First-principles data

Within HSE06, cubic K3Sb [Fm-3m] is found to have an electronic permittivity of 5.95, a refractive index of 2.44, a birefringence of 0.000, a reflectance below the gap of 0.175 and an electronic polarisability of 21.9 Å³ per formula unit.

CdAl4As4S [R3m] was studied in r2SCAN, where its electrons per atom (filled shells, Cd 4d) equals 10, its band centre from the valence band top (filled shells, Cd 4d) equals -8.34 eV, its electrons per atom (filled shells, Al 3p) equals 1.7, its electrons per atom (filled shells, As 4s) equals 1.4, its band centre from the valence band top (filled shells, As 4s) equals -10.64 eV and its electrons per atom (filled shells, As 4p) equals 4.0.

Within r2SCAN, K3BI6 [C2/m] is found to have an energy of formation of -1.0 eV per atom.

Within r2SCAN+rVV10, a Mo(100)/HfN(100) stack is found to have a work of separation of 5.94 J/m², a shortest distance across of 2.18 Å and a contact potential of 1.68 eV.

TaFeB [P-62m] was studied in r2SCAN, with independent particles, where its film's extinction coefficient k at 193 nm equals 2.21, its film's refractive index n at 193 nm equals 1.86 and its thickness for an optical density of 3 at 193 nm equals 48 nm.

MnPt3Ga [C2/c] was studied in r2SCAN, where its states at Fermi level with spin-orbit coupling equals 0.36 per eV per atom.

Within r2SCAN+rVV10, Si2As2O7 [P-1] is found to have an energy of formation of -2.2 eV per atom.

Within r2SCAN+rVV10, TiSe3 [P21/m] is found to have a bulk modulus of 39 GPa.

LaSb3 [C2/m] was studied in r2SCAN+rVV10, where its electrons per atom (filled shells, La 5d) equals 2.1, its band centre from the Fermi level (filled shells, La 5d) equals -2.92 eV, its electrons per atom (filled shells, La 4f) equals 0.2, its band centre from the Fermi level (filled shells, La 4f) equals -1.51 eV, its electrons per atom (filled shells, Sb 5s) equals 1.7 and its band centre from the Fermi level (filled shells, Sb 5s) equals -9.42 eV.

Within r2SCAN+rVV10, a MgAg(100)/SiO2(100) [I-42d] stack is found to have a shortest distance across of 1.95 Å.

Within r2SCAN+rVV10, Rb2SmTmS4 [P2/m] is found to have a volume of 27 Å³ per atom.

Within r2SCAN+rVV10, Cs2KTlSb2 [Ibam] is found to have a field gradient Vzz (Cs) of -6.82 ×10²¹ V/m², a field gradient's asymmetry (Cs) of 0.25, a quadrupole coupling size (Cs) of 0.565 MHz, a highest NQR line (Cs) of 0.120 MHz, a field gradient Vzz (K) of 2.05 ×10²¹ V/m² and a field gradient's asymmetry (K) of 0.52.